BaLa<sub>2</sub>Mn<sub>4</sub>Si<sub>4</sub> (space group I4/mmm) | r2SCAN meta-GGA | magnetic moment: 0.00 μB/formula unit